{"formula": "In4Al3Sb4As3", "sg": "R3m", "xc": "MACE-MPA-0 (machine-learned potential)", "minimum optical phonon frequency ω_min at the Γ point (imaginary modes negative) [cm⁻¹]": 21.48}
{"formula": "Ba2MgIn3", "sg": "Cm", "case": "-0.75% biaxial strain in the (001) plane", "xc": "SevenNet-l3i5 (machine-learned potential)", "minimum optical phonon frequency ω_min at the Γ point (imaginary modes negative) [cm⁻¹]": 45.65}